DFT results

r2SCAN meta-GGA gives BaSrMg4N4 [P-3m1, #164] a volume of 15.0 Å3/atom.
r2SCAN meta-GGA gives Li2La3AmSb2O12 [P1, #1] a distance to the convex hull of 14 meV/atom, a cohesive energy per atom of 5.61 eV atom⁻¹, a crystallographic density Dx of 7.22 g/cm³ and a ΔHf (incl. SOC) of -2.787 eV atom⁻¹.